First-principles data

Crystal; Symmetry; Functional; Result
K2InIO6; Fm-3m; r²SCAN; "cell volume V 522.4 Å³; number of formula units Z 4; volume per atom 13.06 Å³"
CaPd3Ga2; P6/mmm; r²SCAN; "unit-cell volume 106.7 Å³; number of atoms in the cell 6; volume per atom 17.78 Å³"
PbSn4HgSe6; P2/m; MACE-MPA-0 (machine-learned potential); cell volume V (Z = 1) 328.8 Å³
carbon; Fd-3m; GGA-PBE; "cell volume V (8 atoms) 45.56 Å³; volume per atom 5.695 Å³"
Li3Mn2AsTe2; P4/nmm; r2SCAN+rVV10; "cell volume (Z = 2) 355.0 Å³; volume per atom 22.19 Å³"
TiSOCl6; P-1; r2SCAN+D3(BJ); "volume of the conventional unit cell 437.8 Å³; number of formula units Z 2"
Co2IrNi3Ga2; P-4m2; GGA-PBEsol; "conventional cell volume 92.83 Å³; number of formula units Z 1"
β-indium monoselenide; -; r2SCAN+D3(BJ); unit cell volume (8 atoms) 237.4 Å³